DFT results

When Al₂Ga₅InN₈ [I4̄m2, no. 119] is calculated with r2SCAN+rVV10, the total spin moment is 0.00 μB/formula unit.